First-principles data

Formula & Symmetry & Case & Method & H$_2$O adsorption energy (ΔE$_{ads}$) at a cationic metal or metalloid center [eV] & NH$_3$ adsorption energy (ΔE$_{ads}$) at a cationic metal or metalloid center [eV] & H$_2$O adsorption energy minus NH$_3$ adsorption energy on a metal/metalloid cation [eV] \\
\hline
Pr2Ti3O8Cl2 & Pbcn & (110) surface & r²SCAN & -1.29 & -1.20 & -0.09 \\